{"formula": "CrZn5", "sg": "P-62m", "xc": "DFT-r2SCAN", "hull distance [meV atom⁻¹]": 62, "cohesive energy (E_coh) [eV per atom]": 1.80, "N(EF) [per eV per atom]": 0.28, "γ_bare [mJ/(mol K²)]": 4.02, "crystallographic density Dx [g cm⁻³]": 7.31}
{"formula": "LaYPd4Si4", "sg": "P4/mmm", "xc": "DFT-r2SCAN", "hull distance [meV atom⁻¹]": 3, "cohesive energy (E_coh) [eV per atom]": 5.28, "N(EF) [per eV per atom]": 0.46, "γ_bare [mJ/(mol K²)]": 10.8, "crystallographic density Dx [g cm⁻³]": 7.21}
{"formula": "Sr2PtCu3Ge4", "sg": "P-4m2", "xc": "DFT-r2SCAN", "hull distance [meV atom⁻¹]": 45, "cohesive energy (E_coh) [eV per atom]": 4.12, "N(EF) [per eV per atom]": 0.44, "γ_bare [mJ/(mol K²)]": 10.4, "crystallographic density Dx [g cm⁻³]": 7.54, "formation energy E_f calculated with spin–orbit coupling (SOC) [eV per atom]": -0.469}
{"formula": "FeNb2S4", "sg": "P-3m1", "xc": "r2SCAN+rVV10", "hull distance [meV atom⁻¹]": 80, "cohesive energy (E_coh) [eV per atom]": 5.48, "N(EF) [per eV per atom]": 0.32, "γ_bare [mJ/(mol K²)]": 5.18, "crystallographic density Dx [g cm⁻³]": 5.21}